formula  space group  theory  change of the gap with temperature near 300 K at a fixed lattice, with r2SCAN's phonons [meV/K]
Al3 C3 Sc1  Pnma, no. 62  r2SCAN meta-GGA  -0.001